DFT results

MgZnCd$_3$O$_5$ in Cm
functional: SevenNet-0 (machine-learned potential)
volume of the unit cell: 300.1 Å³
number of formula units Z: 2

thallium tellurite (Tl$_2$TeO$_3$) in C2/m
functional: GGA-PBE
volume of the conventional unit cell: 571.8 Å³
number of atoms in the cell: 24

PbSi$_4$C$_5$ in Cm
functional: r²SCAN
cell volume V: 232.1 Å³
number of atoms in the cell: 20
volume per atom: 11.60 Å³

Pb3SeTe2 in Immm
functional: r²SCAN
conventional cell volume: 396.9 Å³
number of formula units Z: 2
volume per atom: 33.07 Å³

Co$_3$Ir in Cmmm
functional: r²SCAN
cell volume (Z = 2): 96.48 Å³
volume per atom: 12.06 Å³

GeTi$_2$O$_6$ in C222
functional: rigid-ion Morse (force field)
unit cell volume: 332.5 Å³
number of atoms in the cell: 18
volume per atom: 18.47 Å³

gamma-titanium aluminide
functional: DFT-LDA
cell volume V: 30.40 Å³
number of atoms in the cell: 2

BeCd3Se4 in R3m
functional: GGA-PBEsol
unit cell volume (hexagonal axes): 605.2 Å³
number of formula units Z: 3
volume per atom: 25.22 Å³

GeSiN2O in Cm
functional: CHGNet 0.3.0 (machine-learned potential)
volume of the conventional unit cell (Z = 4): 261.3 Å³

NiCu$_4$Sn in F-43m
functional: PET-OMat-S (machine-learned potential)
unit cell volume: 323.4 Å³
number of formula units Z: 4

Y$_4$Ir$_3$Ag in R-3m
functional: r²SCAN
cell volume (hexagonal axes): 496.1 Å³
number of atoms in the cell: 24

Y2SiTe in I41/amd
functional: DFT-LDA
volume of the unit cell: 406.4 Å³
number of atoms in the cell: 16
volume per atom: 25.40 Å³

TaNb$_2$Au$_6$In$_3$ in Cmmm
functional: GGA-PBEsol
unit-cell volume (24 atoms): 434.1 Å³

BiPTe in Pnma
functional: PET-MAD-S 1.6 (machine-learned potential)
conventional cell volume (Z = 4): 354.7 Å³

tungsten(VI) oxide (WO$_3$) in P2$_1$/c
functional: r²SCAN
unit cell volume (16 atoms): 212.5 Å³

Ga2BiSb in P-4m2
functional: PET-OMAD-S (machine-learned potential)
cell volume V (4 atoms): 120.1 Å³